MgBeSi2P4 in I-4 was studied in PBEsol0, where its unit-cell volume equals 293.7 Å³ and its number of atoms in the cell equals 16.
In₄SbAs₃ in No. 215 was studied in PET-OMat-S (machine-learned potential), where its unit cell volume (8 atoms) equals 250.7 Å³.
TaWRu3Co3 in P4mm was studied in rSCAN, where its conventional cell volume equals 103.4 Å³ and its number of atoms in the cell equals 8.
dibismuth tritelluride (Bi₂Te₃) in No. 166 was studied in PBE+D3(BJ), where its volume of the unit cell (hexagonal axes) equals 504.7 Å³ and its number of formula units Z equals 3.
TbVO4 in I41/amd was studied in PBE, where its unit cell volume equals 330.5 Å³ and its number of atoms in the cell equals 24.
Mo₃WSi₄Ge₄ in No. 71 was studied in PET-OMat-S (machine-learned potential), where its cell volume V equals 347.3 Å³ and its number of formula units Z equals 2.
TiCoGa₅ in No. 123 was studied in BEEF-vdW, where its volume of the unit cell (Z = 1) equals 110.2 Å³.
Within r2SCAN, Hf4CO in I41md is found to have a unit cell volume (24 atoms) of 378.0 Å³.
Within B3LYP, calcium gadolinium oxoborate (Ca₄GdO(BO₃)₃) in No. 8 is found to have a unit cell volume (Z = 2) of 462.6 Å³.
Within PET-OMat-S (machine-learned potential), Co₂SiGe in No. 8 is found to have a unit cell volume of 202.0 Å³ and a number of atoms in the cell of 16.
Rb₃Ca₂Br₂Cl₅ in No. 139 was studied in r²SCAN+rVV10, where its unit cell volume (Z = 2) equals 779.8 Å³.
Ta₂Ti₃WRu₆ in No. 71 was studied in r2SCAN, where its conventional cell volume (24 atoms) equals 359.2 Å³.